First-principles data

Ga4Mn2Sc (space group #139) was studied in r²SCAN, where its unit-cell volume equals 218.1 Å³, its number of atoms in the cell equals 14 and its volume per atom equals 15.58 Å³.
L12 Pd3V was studied in r²SCAN, where its unit cell volume equals 58.36 Å³, its number of formula units Z equals 1 and its volume per atom equals 14.59 Å³.
Within HSE06+D3, PbCdCs2 (space group #63) is found to have a unit-cell volume of 703.4 Å³, a number of formula units Z of 4 and a volume per atom of 43.96 Å³.
Within GGA-PBEsol, Pt (space group Fm-3m) is found to have a volume of the conventional unit cell (4 atoms) of 60.14 Å³ and a volume per atom of 15.03 Å³.